Simulation summary

r2SCAN predicts that Rh7Ga3 (C2/m) has a volume of 13.8 Å³/atom.
r2SCAN predicts that Sc₄Mg₃Zr (P4/mmm, No. 123) has a formation energy of -0.02 eV/atom.
PBEsol gives gallium niobate (C2/m, No. 12) (-0.75% uniaxial strain along [100]) (remark: doubtful) a direction-averaged hole mass m_h (harmonic mean) of 2.347 m_0.
r2SCAN+rVV10 predicts that Ba3In2Sb4 (Pnnm) has an electron DOS effective mass of 0.11 m_0, a N_C (300 K) of 9.2e+17 cm^-3, a CB1–CB2 separation of 0.12 eV, an effective mass of holes of 0.33 m_0, a density-of-states mass m_d* for holes of 0.56 m_0 and a 300 K effective density of valence-band states N_V of 1.1e+19 cm^-3.
r2SCAN predicts that La4Fe3IrSi4 (P-4m2) has a Fe–Si nearest-neighbor distance of 2.39 Å, an Ir–Si nearest-neighbor distance of 2.39 Å and a La–Fe nearest-neighbor distance of 3.08 Å.
LDA predicts that SnZrPb₂O₇ (C2, No. 5) (remark: doubtful: it includes the strain energy of another functional's geometry) has a formation energy of -1.85 eV/atom.
r2SCAN+U+rVV10 and HSE06 gives monoclinic MnSO₃·3H₂O a ν of the strongest IR band of 3273 cm^-1, an integrated intensity of the strongest infrared absorption band of 1947 km/mol, a total infrared intensity of 13764 km/mol and an ω_LO,max of 3518 cm^-1.
r2SCAN gives LaYScZn (P4mm) a La 5d projected DOS at the Fermi level (states/eV per La atom) of 0.75, a La 4f projected DOS at the Fermi level (states/eV per La atom) of 0.096, an Y 4d projected DOS at the Fermi level (states/eV per Y atom) of 0.64, a Sc 3d projected DOS at the Fermi level (states/eV per Sc atom) of 0.71 and a Zn 3d projected DOS at the Fermi level (states/eV per Zn atom) of 0.009.
r2SCAN gives an isolated Cu solute atom in Ce₃In (Pm-3m, No. 221) (remark: it replaces Ce; with a chemical potential of -0.15 eV for the replaced atom) a heat of solution ΔH_sol from the pure element of 0.76 eV.
HSE06 predicts that CuHg₂GaS₄ (I-4, No. 82) has a computed minimum direct band gap of 1.02 eV, a bandgap calculated with spin–orbit coupling (SOC) of 1.01 eV, a calculated density of 6.21 g cm⁻³ and a decomposition energy ΔE_d (compound minus competing phases) of 7 meV atom⁻¹.
r2SCAN predicts that MnAlF7 (Imma) (remark: the crystal is unstable) has an energy cost of F₂ loss of 2.38 eV per molecule.
r2SCAN predicts that the (0001) surface of CaGe2 (P63mc) (ending in Ge over Ge and Ca) has a workfunction of 4.77 eV.
r2SCAN predicts that Sr6CdHf(BO3)6 (R-3) (at 300 K) has a phonon thermal conductivity of 1.6 W/(m·K), a κ_lat without phonon-isotope scattering of 1.6 W/(m·K), a κ_lat (grain size 100 nm) of 1.3 W/(m·K), a lattice thermal diffusivity (D_lat) of 0.69 mm²/s, a volumetric heat capacity at constant volume of 2.26 MJ/(m³ K) and a heat-capacity-weighted anharmonic linewidth-to-frequency ratio in percent of 3.7.
r2SCAN+rVV10 predicts that TaPdTe5 (Cmcm) has a shear modulus of 17.5 GPa, a Young modulus of 44.9 GPa, a Poisson's coefficient ν of 0.28, a calculated density of 7.81 g cm⁻³, a bulk modulus (K) of 28.6 GPa and a universal anisotropic index of 6.2.
r2SCAN predicts that ErNi₁₀Si₂ (P4/nmm, No. 129) has a real dielectric function ε_1(633 nm) of -5.5 and an ε_2 at 633 nm of 23.
r2SCAN+rVV10 predicts that InSb₄Te₇ (P-3m1, No. 164) has an Im ε_inter at ħω = 3 eV of 17 and an Im ε_inter at ħω = 5 eV of 2.7.
optB86b-vdW predicts that Cu₂F (R-3m, No. 166) has a volume of 10.9 Å³/atom.
r2SCAN+rVV10 gives lanthanum oxyiodide (P4/nmm, No. 129) (at 300 K) a phonon thermal conductivity along the a axis of 8.5 W/(m·K), a lattice thermal conductivity κ_l in the b direction of 8.5 W/(m·K) and a LTC along the c-axis of 1.1 W/(m·K).
r2SCAN+rVV10 gives RbScSiSe4 (P21/m) a V_zz(Rb) of 2.44 ×10²¹ V/m², an EFG asymmetry parameter η at the Rb site of 0.49, a magnitude of e²qQ/h at the Rb site of 7.87 MHz, a highest pure quadrupole resonance frequency of rubidium of 4.09 MHz, a V_zz(Sc) of -3.10 ×10²¹ V/m² and an EFG asymmetry parameter η at the Sc site of 0.74.
r2SCAN+rVV10 gives Na6Ge2Se7 (C2/c) a mean atoms-in-molecules (AIM) charge on Na of 0.86 e, a mean atoms-in-molecules (AIM) charge on Ge of 1.05 e and a mean atoms-in-molecules (AIM) charge on Se of -1.03 e.
r2SCAN with HSE06 band edges predicts that Li_Cd in MgCd₃O₄ (Pmmm, No. 47) (site 2t at 0.5 0.5 0.24) has an E(-/0) - E_VBM of 0.01 eV and an E_CBM - E(-/0) of 1.27 eV.
r2SCAN predicts that Zr₂TiIn₂ (C2/m, No. 12) has a V_zz(Zr) of 2.13 ×10²¹ V/m², an EFG asymmetry parameter η at the Zr site of 0.82, a magnitude of e²qQ/h at the Zr site of 9.05 MHz, a highest pure quadrupole resonance frequency of zirconium of 2.47 MHz, a V_zz(Ti) of -3.68 ×10²¹ V/m² and an EFG asymmetry parameter η at the Ti site of 0.97.
r2SCAN predicts that SrPt₃In₃ (Pmmn, No. 59) has a hyperbolic bandwidth of 0.00 eV and a mean interband ε″ (800–2500 nm) of 44.
r2SCAN predicts that YMg₁₄Zr (P-6m2, No. 187) has a shortest Mg–Mg distance of 3.12 Å, a Mg–Zr nearest-neighbor distance of 3.12 Å and an Y–Mg nearest-neighbor distance of 3.22 Å.
PBEsol+DMFT gives ZrFe₄Au (F-43m, No. 216) (-0.5% biaxial strain in the (001) plane) a computed VBM–CBM gap of 0.00 eV.
r2SCAN predicts that Ca₃PuHf₂N₆ (C2/m, No. 12) has a 300 K effective density of valence-band states N_V of 2.6e+19 cm^-3, a ΔE to next VB (same spin) of 0.31 eV and an absolute energy difference between the majority- and minority-spin VBMs of 0.95 eV.
PET-OMAD-S (machine-learned potential) gives Cd₃Cu (P4/mmm, No. 123) a bulk modulus K of 74 GPa.
DD-RSH-CAM gives Siᵢ in C-type scandium(III) oxide an E(2+/4+) - E_VBM of 4.71 eV, an E_CBM - E(2+/4+) of 2.57 eV, an E(0/2+) - E_VBM of 5.44 eV, an E_CBM - E(0/2+) of 1.85 eV, an E(2-/0) - E_VBM of 6.03 eV and an E_CBM - E(2-/0) of 1.26 eV.
r2SCAN gives CuBSeS (I2₁2₁2₁, No. 24) (at 600 K) a lattice contribution to the thermal conductivity along a within one grain of size 100 nm of 2.0 W/(m·K), an intragranular κ_lat along the b axis (grain size 100 nm) of 2.1 W/(m·K) and an intragrain lattice thermal conductivity along c for a grain size of 100 nm of 2.1 W/(m·K).
r2SCAN predicts that amorphous TiO₂–Al₂O₃–Nb₂O₅ (83 mol% TiO₂, 11.7 mol% Al₂O₃, 5.3 mol% Nb₂O₅) (remark: a learned potential made the glass) has a DC dielectric constant of 24.7.
rev-vdW-DF2 predicts that SnVS4 (R3m) has a computed VBM–CBM gap of 0.00 eV.
r2SCAN predicts that Ti3Ru2Sn3 (P-62m) has a resistivity–mean free path product along the worst axis of 33.3 ×10⁻¹⁶ Ω m².